{"compound": "ordered PbZr0.5Ti0.5O3", "space_group": "#99", "system": "face: (1 1 0)", "method": "a search for surface states (r²SCAN)", "remark": "may differ on a face or cut of like energy", "theoretical part of the energy gap E_g taken up by surface states [eV]": 0.00, "theoretical in-gap extent of occupied surface states above the bulk VBM [eV]": 0.00, "theoretical extension of empty surface states into the gap from the conduction band edge [eV]": 0.00}